Simulation summary

KTiF5 [P4/m]
functional: r2SCAN
static dielectric constant ε_0: 9.5

Lu6(BO3)4(CO3)2(C2O4) [P21/c]
functional: r2SCAN
static dielectric constant ε_0: 9.3

ZrSiC2 [P63mc]
functional: PBE
remark: doubtful
static dielectric constant ε_0: 19.5

ordered Ba0.5Ca0.5ZrO3 [Pmm2]
functional: PBEsol
static dielectric constant ε_0: 37.2

Ba3P6O6N8 [P-3]
functional: HSE06
static dielectric constant ε_0: 11.3

CsHgScSe3 [Cmcm]
functional: r2SCAN+rVV10
static dielectric constant ε_0: 24.8

Na4Ga3Ge3O12Cl [P-43n]
functional: r2SCAN
static dielectric constant ε_0: 5.5

ordered AlP0.8As0.2 [Imm2], -3% uniaxial strain along [100], other dimensions held
functional: PBEsol
remark: doubtful
static dielectric constant ε_0: 10.6

NaLiClBr [R3m]
functional: PBE
static dielectric constant ε_0: 12.5

Ba3Al3Si2GeH3 [R3]
functional: PBEsol
remark: doubtful
static dielectric constant ε_0: 20.1

MgS2O7 [P-1]
functional: r2SCAN+rVV10
static dielectric constant ε_0: 4.4

ordered TlBa0.5Sr0.5F3 [P4mm]
functional: HSE06
static dielectric constant ε_0: 9.3

SnPtS4 [P-3m1]
functional: PBE+D3(BJ)
static dielectric constant ε_0: 16.6

Bi(IO3)3 [R-3]
functional: r2SCAN+rVV10
static dielectric constant ε_0: 15.7

ordered Cs0.5Rb0.5H [P4/mmm]
functional: PBEsol
static dielectric constant ε_0: 10.8

rock-salt zinc oxide [Fm-3m]
functional: PBE
static dielectric constant ε_0: 30.3
experiment: ZnO (P63mc): static permittivity = 9.26